Computed values

## Cu₂F₇Fr₂ (space group C2/m, monoclinic)
r²SCAN results
magnitude of the spin contribution to the copper magnetic moment in the presence of SOC: 0.38 μB
total spin magnetization with SOC: 1.00 μB per formula unit